[PBEsol] tetragonal InIr2Ti in I4/mmm: isotropic aggregate VP = 4.994 km/s, transverse sound velocity vt of the polycrystalline aggregate = 2.615 km/s, Debye temperature (elastic) = 349.7 K
[HSE06] orthorhombic VNbTa in Imma: isotropic aggregate VP = 5.117 km/s, transverse sound velocity vt of the polycrystalline aggregate = 2.304 km/s, Debye temperature (elastic) = 303.5 K